Simulation summary

Crystal, Symmetry, Method, Reflectance (λ = 450 nm) [%], Reflectance (λ = 550 nm) [%], Reflectance (λ = 633 nm) [%], Reflectance (λ = 650 nm) [%]
Sc4MgZnAl2, "R-3m, No. 166", r2SCAN, 54, 56, 58, 58
LaPt2Zn3, "P6/mmm, No. 191", r2SCAN, 41, 56, 65, 66